First-principles data

| compound | space group | system | theory | remark | result |
|---|---|---|---|---|---|
| BiCu3O2(SeO3)2Cl francisite | - | - | r2SCAN+rVV10 | - | magnetic moment per atom 0.2 Bohr magnetons per atom |
| Y3Mg3RhPtCu | P-6 | - | r²SCAN | - | ε″ (interband, 0.5 eV) 88; ε″ (interband, 0.75 eV) 60; ε″ (interband, 1 eV) 38; ε″ (interband, 1.25 eV) 29; ε″ (interband, 1.5 eV) 21; ε″ (interband, 2 eV) 17 |
| strontium iron antimonide SrFe4Sb12 | Im-3 | - | r²SCAN | - | largest on-site spin moment (sphere-integrated) 1.46 μB; energy of the lowest competing magnetic order relative to the lowest altermagnetic order -22 meV per magnetic atom |
| Mn-Pd-Ag compound Mn2Pd6Ag | C2/m | (100)-oriented surface, 8.2 Å thick film | PBEsol+DMFT | not the ground state | highest long-lived on-site d-electron moment in the paramagnetic (PM) phase 4.276 μB; maximum equal-time d-shell moment 4.332 μB |